Simulation summary

crystal & symmetry & functional & remark & total magnetic moment [μB per formula unit] \\
\hline
Ba3 La2 Sb4 & P2_1/c & DFT (r2SCAN) & - & 0.00 \\
VO & P63/mmc & hybrid DFT (HSE06) & - & 0.00 \\
Cl1 Cr2 I1 Se2 & Pmm2 & LDA+U & - & 6.06 \\
As1 Mn1 P1 V1 & P3m1 & WC & another spin order may be lower & 1.56 \\
S1 Se1 V1 & P-3m1 & DFT (LDA) & another spin order may be lower & 0.58 \\
In6 Mn1 Zr3 & Pm & DFT (r2SCAN) & another spin order may be lower & 3.51 \\
monoclinic gallium(III) sulfide & Cc & HSEsol & - & 0.00 \\
Ba2 Hg1 Pd1 & Fm-3m & DFT (r2SCAN) & - & 0.00 \\